Crystal, Space group, Method, Remark, B/G, Longitudinal sound velocity vL [km s⁻¹], Transverse speed of sound [km s⁻¹], Average sound speed v_avg [km s⁻¹], TD [K], Lower limit of lattice thermal conductivity [W/m-K]
CaIn2As2, "R-3m, #166", r2SCAN+rVV10, -, 1.62, 4.37, 2.54, 2.82, 282, 0.59
In2SnBi, Pmmn, r2SCAN+rVV10, "metallic, and in good metals electrons carry most of the heat", 2.12, 3.18, 1.71, 1.91, 188, 0.40
Nb4AuSnC2, "P-6m2, #187", r2SCAN, "metallic, and in good metals electrons carry most of the heat", 2.18, 5.65, 3.02, 3.37, 403, 1.0
C6H5NO7PbS, P-1, r2SCAN+rVV10, -, 2.49, 3.40, 1.74, 1.95, 263, 0.78
TiRuPtAl, "I-4m2, #119", r2SCAN, "metallic, and in good metals electrons carry most of the heat", 2.01, 5.88, 3.22, 3.59, 439, 1.2
Cu2FeSiS4, "Pmn21, #31", r2SCAN, -, 2.50, 5.76, 2.94, 3.30, 375, 0.95
Hf3CuO, Cmcm, r2SCAN, "metallic, and in good metals electrons carry most of the heat", 2.05, 4.65, 2.53, 2.82, 335, 0.86
La2CoS, "Cmcm, #63", r2SCAN+rVV10, "metallic, and in good metals electrons carry most of the heat", 1.96, 4.12, 2.27, 2.53, 256, 0.56
Y4TeSeS2, "P2/m, #10", r2SCAN, "metallic, and in good metals electrons carry most of the heat", 1.95, 5.05, 2.79, 3.11, 321, 0.71
Cu2FeGaO4, "P-3m1, #164", r2SCAN+U, -, 2.84, 6.46, 3.16, 3.55, 473, 1.4
NaGaCl4, P212121, r2SCAN+rVV10, -, 2.04, 3.25, 1.77, 1.97, 201, 0.44
RbAlF4, P4/mbm, r2SCAN, -, 1.42, 5.13, 3.09, 3.42, 425, 1.1